We ran WC on In<sub>2</sub>NP (space group Pmc2<sub>1</sub>, orthorhombic) and found that its conventional cell volume is 162.4 Å³ and its number of formula units Z is 2.